Calculated properties

BaSr4Te5 (I4/mmm, tetragonal) by r2SCAN+rVV10 => C_V,m at 50 K 142 J/(mol K), C_V,m at 100 K 213 J/(mol K), C_V,m at 200 K 239 J/(mol K), C_V,m at 298 K 245 J/(mol K), C_V,m at 600 K 248 J/(mol K), C_V,m at 1000 K 249 J/(mol K)
LiBaPO4 (P31c) by DFT (r2SCAN) => C_V,m at 50 K 28.7 J/(mol K), C_V,m at 100 K 58.1 J/(mol K), C_V,m at 200 K 95.9 J/(mol K), C_V,m at 298 K 119.7 J/(mol K), C_V,m at 600 K 154.0 J/(mol K), C_V,m at 1000 K 165.9 J/(mol K)
Cu2MgS3SeSi (Cm, monoclinic) by DFT (r2SCAN) => C_V,m at 50 K 48.0 J/(mol K), C_V,m at 100 K 100.0 J/(mol K), C_V,m at 200 K 155.2 J/(mol K), C_V,m at 298 K 176.0 J/(mol K), C_V,m at 600 K 192.8 J/(mol K), C_V,m at 1000 K 196.8 J/(mol K)
O4Pd2Y (I4_1/a, tetragonal) by DFT (r2SCAN) => C_V,m at 50 K 20.3 J/(mol K), C_V,m at 100 K 55.3 J/(mol K), C_V,m at 200 K 106.4 J/(mol K), C_V,m at 298 K 135.1 J/(mol K), C_V,m at 600 K 162.4 J/(mol K), C_V,m at 1000 K 170.1 J/(mol K)
CuGaSe3Zn (Cm, monoclinic) by DFT (r2SCAN) => C_V,m at 50 K 50.4 J/(mol K), C_V,m at 100 K 99.6 J/(mol K), C_V,m at 200 K 133.2 J/(mol K), C_V,m at 298 K 141.6 J/(mol K), C_V,m at 600 K 147.6 J/(mol K), C_V,m at 1000 K 148.8 J/(mol K)
CrMoSe2S2 (P-6m2) by r2SCAN+rVV10 => C_V,m at 50 K 24.0 J/(mol K), C_V,m at 100 K 66.6 J/(mol K), C_V,m at 200 K 114.6 J/(mol K), C_V,m at 298 K 131.4 J/(mol K), C_V,m at 600 K 144.6 J/(mol K), C_V,m at 1000 K 147.6 J/(mol K)
O7SbY3 (Cmcm, orthorhombic) by DFT (r2SCAN) => C_V,m at 50 K 31 J/(mol K), C_V,m at 100 K 88 J/(mol K), C_V,m at 200 K 170 J/(mol K), C_V,m at 298 K 213 J/(mol K), C_V,m at 600 K 255 J/(mol K), C_V,m at 1000 K 267 J/(mol K)
Sn(AsO4)F (Pnma) by DFT (r2SCAN) => C_V,m at 50 K 24.5 J/(mol K), C_V,m at 100 K 59.5 J/(mol K), C_V,m at 200 K 104.3 J/(mol K), C_V,m at 298 K 128.8 J/(mol K), C_V,m at 600 K 158.2 J/(mol K), C_V,m at 1000 K 168.0 J/(mol K)
GaInS2 (I4/mcm, tetragonal) by DFT (r2SCAN) => C_V,m at 50 K 33.6 J/(mol K), C_V,m at 100 K 59.2 J/(mol K), C_V,m at 200 K 83.6 J/(mol K), C_V,m at 298 K 91.6 J/(mol K), C_V,m at 600 K 97.6 J/(mol K), C_V,m at 1000 K 98.8 J/(mol K)
BiIn3Na4S8 (R-3m, rhombohedral) by DFT (r2SCAN) => C_V,m at 50 K 110 J/(mol K), C_V,m at 100 K 248 J/(mol K), C_V,m at 200 K 349 J/(mol K), C_V,m at 298 K 374 J/(mol K), C_V,m at 600 K 392 J/(mol K), C_V,m at 1000 K 397 J/(mol K)
Mo3W (R-3m, rhombohedral) by DFT (r2SCAN) => C_V,m at 50 K 17.2 J/(mol K), C_V,m at 100 K 56.4 J/(mol K), C_V,m at 200 K 85.2 J/(mol K), C_V,m at 298 K 92.8 J/(mol K), C_V,m at 600 K 98.0 J/(mol K), C_V,m at 1000 K 99.2 J/(mol K)
Al2MnSSe3 (P1, triclinic) by DFT (r2SCAN) => C_V,m at 50 K 47.6 J/(mol K), C_V,m at 100 K 93.8 J/(mol K), C_V,m at 200 K 140.0 J/(mol K), C_V,m at 298 K 156.8 J/(mol K), C_V,m at 600 K 170.1 J/(mol K), C_V,m at 1000 K 172.9 J/(mol K)
alpha-iron disilicide (FeSi2) by DFT (r2SCAN) => C_V,m at 50 K 4.2 J/(mol K), C_V,m at 100 K 22.8 J/(mol K), C_V,m at 200 K 50.7 J/(mol K), C_V,m at 298 K 62.1 J/(mol K), C_V,m at 600 K 71.4 J/(mol K), C_V,m at 1000 K 73.5 J/(mol K) [experiment: FeSi2 (Cmce): heat capacity 64.2 J/(mol K) (298 K)]
CrB-type yttrium monosilicide (YSi) by DFT (r2SCAN) => C_V,m at 50 K 8.8 J/(mol K), C_V,m at 100 K 25.8 J/(mol K), C_V,m at 200 K 41.0 J/(mol K), C_V,m at 298 K 45.4 J/(mol K), C_V,m at 600 K 48.8 J/(mol K), C_V,m at 1000 K 49.4 J/(mol K)
NiB2S4O16 (C2/c) by r2SCAN+U => C_V,m at 50 K 55 J/(mol K), C_V,m at 100 K 129 J/(mol K), C_V,m at 200 K 244 J/(mol K), C_V,m at 298 K 329 J/(mol K), C_V,m at 600 K 469 J/(mol K), C_V,m at 1000 K 529 J/(mol K)
strontium aluminosilicate (SrAl2Si2O8) (C2/c, monoclinic) by DFT (r2SCAN) => C_V,m at 50 K 36 J/(mol K), C_V,m at 100 K 86 J/(mol K), C_V,m at 200 K 160 J/(mol K), C_V,m at 298 K 209 J/(mol K), C_V,m at 600 K 280 J/(mol K), C_V,m at 1000 K 307 J/(mol K)
CaIn4SnS8 (R3m) by r2SCAN+rVV10 => C_V,m at 50 K 108 J/(mol K), C_V,m at 100 K 214 J/(mol K), C_V,m at 200 K 301 J/(mol K), C_V,m at 298 K 325 J/(mol K), C_V,m at 600 K 343 J/(mol K), C_V,m at 1000 K 347 J/(mol K)
Br5KPb2 (I4/mcm, tetragonal) by r2SCAN+rVV10 => C_V,m at 50 K 128.8 J/(mol K), C_V,m at 100 K 176.0 J/(mol K), C_V,m at 200 K 192.8 J/(mol K), C_V,m at 298 K 196.8 J/(mol K), C_V,m at 600 K 199.2 J/(mol K), C_V,m at 1000 K 199.2 J/(mol K)
BaMgMnTe3 (Cmcm, orthorhombic) by r2SCAN+rVV10 => C_V,m at 50 K 75.0 J/(mol K), C_V,m at 100 K 118.2 J/(mol K), C_V,m at 200 K 140.4 J/(mol K), C_V,m at 298 K 145.2 J/(mol K), C_V,m at 600 K 148.8 J/(mol K), C_V,m at 1000 K 149.4 J/(mol K)
Zn2TiF8 (C2/m) by DFT (r2SCAN) => C_V,m at 50 K 42 J/(mol K), C_V,m at 100 K 111 J/(mol K), C_V,m at 200 K 194 J/(mol K), C_V,m at 298 K 229 J/(mol K), C_V,m at 600 K 261 J/(mol K), C_V,m at 1000 K 270 J/(mol K)
Nd2O4SeSi (Pbcm, orthorhombic) by DFT (r2SCAN) => C_V,m at 50 K 34.4 J/(mol K), C_V,m at 100 K 76.0 J/(mol K), C_V,m at 200 K 125.6 J/(mol K), C_V,m at 298 K 151.2 J/(mol K), C_V,m at 600 K 182.4 J/(mol K), C_V,m at 1000 K 192.8 J/(mol K)
CsMnAs (P4/nmm) by r2SCAN+rVV10 => C_V,m at 50 K 33.3 J/(mol K), C_V,m at 100 K 56.7 J/(mol K), C_V,m at 200 K 69.3 J/(mol K), C_V,m at 298 K 72.3 J/(mol K), C_V,m at 600 K 74.1 J/(mol K), C_V,m at 1000 K 74.7 J/(mol K)
nickel trifluoride (NiF3) (R-3, rhombohedral) by r2SCAN+U => C_V,m at 50 K 9.6 J/(mol K), C_V,m at 100 K 31.6 J/(mol K), C_V,m at 200 K 63.2 J/(mol K), C_V,m at 298 K 78.8 J/(mol K), C_V,m at 600 K 93.6 J/(mol K), C_V,m at 1000 K 97.6 J/(mol K)
CoMn5O12 (C2/m, monoclinic) by r2SCAN+U+rVV10 => C_V,m at 50 K 22 J/(mol K), C_V,m at 100 K 74 J/(mol K), C_V,m at 200 K 209 J/(mol K), C_V,m at 298 K 304 J/(mol K), C_V,m at 600 K 403 J/(mol K), C_V,m at 1000 K 432 J/(mol K)